Ti2(SO4)3 in P-1 | r²SCAN+U | volume 13.7 Å³/atom
Ba1 Ra2 Se6 Sr3 in Cm, No. 8 | GGA-PBEsol (remark: doubtful: it relaxed to a cell whose proportions differ from the given one's by over 8%) | computed band gap 1.94 eV
Al1 Ga2 Sb3 in I4̄m2, No. 119, antimony self-interstitial (Sbᵢ) | r²SCAN+rVV10 with HSE06 band edges | emission width at 300 K (hole capture at charge -1) 0.18 eV
FrMg4P3 in P4/mmm | r²SCAN+rVV10 | hole mass (in the ab plane) 2.2 m_e | hole mass (along c) 0.84 m_e
Ti2TaAl5 in I4/mmm | r²SCAN | bulk modulus 131 GPa
Ag1 Bi2 F11 in Ibam, No. 72 | r²SCAN | absorption of a small sphere in water (400 to 700 nm) 22 μm²/μm³ | absorption of a small sphere in water (700 to 1350 nm) 9.1 μm²/μm³
Ru1 Y3 in Pnma, No. 62 | r²SCAN | bulk modulus 62 GPa
C24H44Cu2O10 in P-1 | r²SCAN+rVV10 | electron density of states mass 19 m_e | effective density of conduction states at 300 K 2.1e+21 per cm³ | distance to the next conduction band of its spin 2.71 eV | hole density of states mass 18 m_e | effective density of valence states at 300 K 1.9e+21 per cm³ | distance to the next valence band of its spin 0.06 eV
Cd1 Te1 in Pa3̄, No. 205, (111) surface plane | r²SCAN+rVV10 | surface energy 0.39 J/m2
cubic La₂O₃ (110) on a cubic BP (110) substrate | r²SCAN+rVV10 | work of separation 0.880 J/m² | shortest distance across 1.39 Å | interface dipole -2.04 eV
VAgGa in P4/nmm | vdW-DF2 (remark: doubtful: it includes the strain energy of another functional's geometry) | formation energy 0.10 eV/atom
Cu4 Ni1 Pt3 Sc4 Sn4 in P4̄3m, No. 215, +3% isotropic strain within the (001) plane | GGA-PBEsol | computed band gap 0.00 eV
Ca1 O6 Pt1 Sr3 in R3̄c, No. 167, conduction electrons | HSE06 + SOC | Seebeck coefficient at 300 K (doping 1e+18 per cm³) -772 μV/K | Seebeck coefficient at 300 K (doping 1e+19 per cm³) -574 μV/K | Seebeck coefficient at 300 K (doping 1e+20 per cm³) -376 μV/K | Seebeck coefficient at 300 K (doping 1e+21 per cm³) -181 μV/K
Al1 Tb3 in Pm3̄m, No. 221 | r²SCAN | field gradient Vzz (Al) 0.00 ×10²¹ V/m²
A15 Fe | r²SCAN | magnetisation 2.61 T | spin polarisation at Fermi level -71 % [observed: Fe (bcc, Im-3m): saturation magnetisation 2.202 T (extrapolated to 0 K)]
Mg3 Ru2 in P4₁32, No. 213, (111) surface plane, 3 Mg termination above 3 Mg and 3 Ru | r²SCAN | work function 3.93 eV
Cd1 Cu2 Sn1 Te4 in I4̄2m, No. 121, copper-on-cadmium antisite defect (CuCd), at the allowed chemical potentials that minimize its formation energy | r²SCAN+rVV10 with HSE06 band edges | formation energy with Fermi level at valence band top (charge 0) 0.39 eV | formation energy with Fermi level at valence band top (charge -1) 0.43 eV
Ag1 Ca5 In4 in P4/mmm, No. 123 | r²SCAN | permittivity at 633 nm (ε1) -8.3 | permittivity at 633 nm (ε2) 9.1
a-Si₁₄Sb₁₂Te₂₅.₂Se₄₈.₈ | a learned potential | density 4.457 g/cm³ | number density 30.086 atoms/nm³
As1 Ga1 In1 P1 in P3m1, No. 156, +1.6% isotropic strain within the (101̄0) plane | r²SCAN (remark: without LO-TO splitting) | highest zone-center phonon 350 cm-1
Ga4 Mn1 O8 in C2/m, No. 12 | HSE | computed band gap 3.27 eV
As2 La3 Sb1 in Immm, No. 71, 121Sb Mössbauer parameters | r²SCAN+rVV10 | isomer shift against InSb (Sb) 0.98 mm/s | quadrupole coupling (Sb) 0.81 mm/s | field gradient Vzz (Sb) -1.84 ×10²¹ V/m² | field gradient's asymmetry (Sb) 0.29
Al7 Mg6 in R3̄m, No. 166 | r²SCAN | resistivity at 300 K (a) 8.3 μΩ cm | resistivity at 300 K (c) 15 μΩ cm
double perovskite Ba₂ScNbO₆, (100) surface plane, Ba₂O₂ termination above ScNbO₄, from the bulk band edges | HSE | surface electron affinity 0.30 eV
Ba3 Sr1 in Cmcm, No. 63 | r²SCAN | shear modulus 6.1 GPa | Young's modulus 14.9 GPa | Poisson ratio 0.23 | density 3.31 g/cm³ | hydrostatic bulk modulus 9.1 GPa | universal anisotropy index 2.0
Ga1 O3 Sc1 in Pna2₁, No. 33 | r²SCAN+rVV10 | shear modulus 71 GPa | Young's modulus 189 GPa
C49 ZrSi₂ (010) on a tetragonal Nd₂O₂Te (103) substrate, coincidence cell 4 | r²SCAN+rVV10 (remark: this method failed a lab check: work of separation) | work of separation 1.59 J/m²
Ga1 O6 Y3 in P1̄, No. 2, without spin polarization | r²SCAN | density 5.47 g/cm³ | cohesive energy 6.56 eV/atom
Ba2 Bi1 In1 Se5 in Cmc2₁, No. 36 | rev-vdW-DF2 | formation energy -1.26 eV/atom
Ca1 N1 Rh1 Si1 in P4/nmm, No. 129 | HSE | bulk modulus 130 GPa
Ba4 Se1 Te3 in Cmmm, No. 65, free holes | r²SCAN + SOC | highest power factor over relaxation time (300 K) 6.8 ×10¹⁰ W/(m K² s) | highest power factor over relaxation time (600 K) 21 ×10¹⁰ W/(m K² s) | highest power factor over relaxation time (900 K) 35 ×10¹⁰ W/(m K² s)
amorphous Fe₇₄Al₁₃B₁₃ alloy | r²SCAN (remark: a learned potential made the glass) | harmonic heat capacity (500 K) 0.512 J/(g K) | harmonic heat capacity (600 K) 0.520 J/(g K)